Simulation summary

With LDA, we obtain for FeSi [Pm-3m] (-1.5% uniaxial strain along [001]) a V/N of 10.0 A^3/atom.
Calculations on CdSiP2 chalcopyrite with r2SCAN yield a vibrational Helmholtz free energy at 50 K of 49 meV atom⁻¹, a vibrational Helmholtz free energy at 100 K of 46 meV atom⁻¹, a vibrational Helmholtz free energy at 200 K of 32 meV atom⁻¹, a vibrational Helmholtz free energy at 298 K of 9 meV atom⁻¹, a vibrational Helmholtz free energy at 600 K of -101 meV atom⁻¹ and a vibrational Helmholtz free energy at 1000 K of -304 meV atom⁻¹.
With r2SCAN+D4, we obtain for PbB4O7 [Pmn21] a heat of formation of -2.46 eV per atom. As measured, it has a formation enthalpy of -2858 kJ/mol (298 K).
Calculations on orthorhombic KAsO3 [P212121] with r2SCAN yield an electron mass parallel to the a-axis of 0.53 m_0, an electron effective mass along c of 0.64 m_0 and an effective mass of electrons along the crystallographic b axis of 0.68 m_0.
With r2SCAN+rVV10, we obtain for tetragonal francium silver bromide Fr2AgBr4 [I4/mmm] a g(E_F) of 0.45 per eV per atom.
With r2SCAN, we obtain for orthorhombic CoRuIr4 intermetallic [Cmc21] a net magnetic moment μ of 0.00 μB/atom.
Calculations on trigonal ZrVSe2Te2 [P3m1] with r2SCAN+rVV10 (remark: without LO-TO splitting) yield a highest optical phonon frequency at Γ of 258 1/cm.
Calculations on LaNb2Ga4 [I4/mmm] with r2SCAN yield a zz component of the La electric-field-gradient tensor in its principal axis system of 9.44 ×10²¹ V/m², an asymmetry parameter η of the La EFG tensor of 0.00, a magnitude of C_Q(La) of 47.0 MHz, a highest La NQR frequency of 10.1 MHz, a zz component of the Nb electric-field-gradient tensor in its principal axis system of -8.11 ×10²¹ V/m² and an asymmetry parameter η of the Nb EFG tensor of 0.00.